[PW91] SiGa (I-4m2): volume of the unit cell = 70.04 Å³, number of atoms in the cell = 4
[PBE] Gd2AuAl6Si4 (R-3m): volume of the unit cell (hexagonal axes, Z = 3) = 780.4 Å³
[SevenNet-l3i5+D3(BJ) (machine-learned potential)] ZnAl2SnO6 (P-3m1): unit cell volume = 111.7 Å³, number of formula units Z = 1
[LDA] YGe2InTe5 (P3m1): unit cell volume (9 atoms) = 257.7 Å³